[r2SCAN+U] Fe(TeO3)F (space group P21/c), (010) surface, ending in F (out of O2F) over half a plane of Fe, Te, O, O2F, 2 O (out of O2F) and O: local magnetic moment of the topmost Fe atoms = 3.72 Bohr magnetons
[r2SCAN] La3Ti2O7 (space group No. 139), (001) face, O termination above La: local magnetic moment of the topmost Ti atoms = 0.36 Bohr magnetons